According to r2SCAN+U, LiMn<sub>2</sub>Fe<sub>2</sub>(PO<sub>4</sub>)<sub>4</sub> (Pm) has an energy above hull of 26 meV/atom and a density of 3.55 g/cm³.
At the r2SCAN+U level, FeHfSbO<sub>6</sub> (P4<sub>2</sub>nm) shows an energy above hull of 25 meV/atom, a density of 7.18 g/cm³ and a formation energy with spin-orbit coupling of -2.398 eV/atom.
According to r2SCAN+rVV10, Rb<sub>4</sub>Ge(P<sub>2</sub>S<sub>6</sub>)<sub>2</sub> (C2/c) has an energy above hull of 0.0 meV/atom, a cohesive energy of 3.60 eV/atom and a density of 2.72 g/cm³. Experimentally, Rb4Ge(P2S6)2 (monoclinic) has a density of 2.669 g/cm³ (calculated from X-ray cell).
At the r²SCAN level, RbPuO(AsO<sub>4</sub>) (C2/c) shows an energy above hull of 27 meV/atom, a cohesive energy of 4.99 eV/atom, a density of 5.97 g/cm³ and a formation energy with spin-orbit coupling of -2.370 eV/atom.
At the r²SCAN level, CsCu(BF<sub>4</sub>)<sub>2</sub> (R-3) shows an energy above hull of 55 meV/atom, a cohesive energy of 4.81 eV/atom and a density of 3.46 g/cm³.
At the r2SCAN+rVV10 level, C<sub>19</sub>H<sub>12</sub>ClN<sub>5</sub>O<sub>2</sub>S (P-1) shows an energy above hull of 327 meV/atom, a cohesive energy of 5.22 eV/atom and a density of 1.63 g/cm³.
At the r2SCAN+rVV10 level, BaTlBi (P3m1) shows an energy above hull of 0.0 meV/atom, a cohesive energy of 3.13 eV/atom, a density of 8.14 g/cm³ and a formation energy with spin-orbit coupling of -0.770 eV/atom.
According to r2SCAN+rVV10, C6H5N2Cl (P-1) has an energy above hull of 303 meV/atom, a cohesive energy of 4.96 eV/atom and a density of 1.49 g/cm³.
At the r2SCAN+rVV10 level, RbAg<sub>2</sub>Cd<sub>2</sub>Cl<sub>7</sub> (I4/mmm) shows an energy above hull of 33 meV/atom, a cohesive energy of 2.90 eV/atom and a density of 4.28 g/cm³.
At the r2SCAN+rVV10 level, C15H13AgN8O3 (P-1) shows an energy above hull of 380 meV/atom, a cohesive energy of 4.88 eV/atom and a density of 1.86 g/cm³.
According to r2SCAN+rVV10, UGeI<sub>6</sub> (C2/m) has an energy above hull of 25 meV/atom, a cohesive energy of 3.10 eV/atom and a density of 5.44 g/cm³.
At the r2SCAN+rVV10 level, TlAcTe2 (R-3m) shows an energy above hull of 23 meV/atom, a cohesive energy of 4.13 eV/atom, a density of 7.18 g/cm³ and a formation energy with spin-orbit coupling of -1.287 eV/atom.
According to r²SCAN, Rb<sub>2</sub>PbU<sub>3</sub>O<sub>12</sub> (R-3m) has an energy above hull of 47 meV/atom, a cohesive energy of 5.76 eV/atom, a density of 6.21 g/cm³ and a formation energy with spin-orbit coupling of -2.748 eV/atom.
At the r2SCAN+rVV10 level, TlBa<sub>2</sub>BiS<sub>5</sub> (Cmc2<sub>1</sub>) shows an energy above hull of 0.0 meV/atom, a cohesive energy of 4.11 eV/atom, a density of 5.73 g/cm³ and a formation energy with spin-orbit coupling of -1.323 eV/atom.
According to r²SCAN, Fe<sub>3</sub>Se<sub>4</sub> (I4<sub>1</sub>) has an energy above hull of 112 meV/atom, a cohesive energy of 3.75 eV/atom and a density of 4.42 g/cm³. Experimentally, Fe3Se4 (monoclinic, pseudo NiAs type, C2/m) has a density of 6.52 g/cm³ (powder, 293 K, X-ray density from cell, neutron diffraction).
At the r2SCAN+rVV10 level, C<sub>14</sub>H<sub>16</sub>N<sub>10</sub>O<sub>8</sub>S<sub>2</sub> (P-1) shows an energy above hull of 431 meV/atom, a cohesive energy of 4.57 eV/atom and a density of 1.65 g/cm³.